DFT results

Crystal & Symmetry & System & Method & Remark & Enthalpy of formation [eV atom⁻¹] & observed \\
\hline
tetragonal WGeSi & #107 & - & r2SCAN & - & -0.06 & - \\
rhombohedral Ca$_{3}$Y$_{5}$P$_{4}$ & #166 & - & r2SCAN & - & -1.23 & - \\
Sn$_{2}$Si$_{2}$S$_{4}$Te$_{3}$Se & - & nanosheet & vdW-DF-C09 & doubtful: it includes the strain energy of another functional's geometry & -0.22 & - \\
monoclinic TaSiCl$_{8}$ & #12 & - & r²SCAN+rVV10 & - & -1.55 & - \\
rhombohedral LiGeSbTe$_{3}$ & #160 & - & r²SCAN+rVV10 & - & -0.31 & - \\
K2BaOTe & Cmcm & - & r2SCAN & - & -1.77 & - \\
cubic GdFe$_{2}$H$_{6}$ & #216 & - & HSE06 & - & -0.27 & - \\
tetragonal Hf$_{4}$CN & #113 & SL with (m, n) = (2, 2) & MACE-MPA-0 (machine-learned potential) & - & -0.98 & - \\
orthorhombic InTiF$_{6}$ & #74 & - & r2SCAN & - & -3.19 & - \\
WC-type molybdenum mononitride & - & - & PBE & - & -0.55 & MoN (phase not stated): formation enthalpy = -17 kcal/mol \\
cubic Ta$_{2}$VRe & #225 & spin-unpolarized & r2SCAN & - & -0.30 & - \\
Bi$_{6}$Te$_{6}$Se$_{2}$S & - & nanosheet & PBE & - & -0.29 & - \\
monoclinic Pb$_{2}$(C$_{2}$O$_{4}$)Br$_{2}$ & #12 & - & r2SCAN & - & -1.24 & - \\
PbFCl-type calcium fluorobromide & - & - & r2SCAN & - & -3.31 & - \\
MnCl & R-3m & - & PBE0 & - & -1.08 & - \\
orthorhombic RbNbO$_{2}$Cl$_{2}$ & #38 & - & r2SCAN & - & -2.38 & - \\
orthorhombic LaMgAlS$_{4}$ & #40 & - & r2SCAN & - & -1.83 & - \\
InGaS$_{2}$ & - & nanosheet & PET-OMAD-S (machine-learned potential) & doubtful: it includes the strain energy of another functional's geometry & -0.56 & - \\
tetragonal HfTaC$_{2}$ & #129 & - & MACE-MPA-0 (machine-learned potential) & - & -0.86 & - \\
Ni$_2$TbP$_2$ & I4/mmm & - & r2SCAN & - & -1.10 & - \\
hexagonal TiBeC & #187 & - & r2SCAN & - & -0.68 & - \\
hexagonal LaGa$_{2}$H & #187 & - & r2SCAN & - & -0.69 & - \\
cubic PaUZn$_{2}$ & #216 & - & PBE & - & 0.40 & - \\
monoclinic UO$_{2}$Cl & #11 & - & r²SCAN+rVV10 & - & -3.06 & UO2Cl (phase not stated): formation enthalpy = -1171.1 kJ/mol (298.15 K) \\